Computed values

orthorhombic CuBiS₂ (copper bismuth sulfide) in Fdd2, No. 43 / r2SCAN / unit cell volume 714.9 Å³ / number of atoms in the cell 32
hexagonal AcZnGe (actinium zinc germanide) in P6̄m2, No. 187 / r2SCAN+rVV10 / unit-cell volume 149.4 Å³ / number of formula units Z 2
monoclinic intermetallic Ni₃Pt₂ in Pm, No. 6 / r2SCAN / volume of the unit cell (10 atoms) 127.8 Å³ / volume per atom 12.78 Å³
orthorhombic LaGe (lanthanum germanide) in Pnma, No. 62 / PBEsol / cell volume V 207.1 Å³ / number of formula units Z 4
monoclinic Ca₂AlNbO₆ (calcium aluminum niobium oxide) in P2₁/c, No. 14 / r2SCAN / volume of the unit cell 221.2 Å³ / number of formula units Z 2 / volume per atom 11.06 Å³
Lu2ZrSeS4 in Cm / r2SCAN / unit cell volume (Z = 2) 398.6 Å³
triclinic Na₂H₄Te₂O₇ in P1̄, No. 2 / r2SCAN / unit-cell volume 389.1 Å³ / number of atoms in the cell 30
α-TeO₂ in P4₁2₁2, No. 92 / PBEsol / volume of the conventional unit cell (Z = 4) 173.1 Å³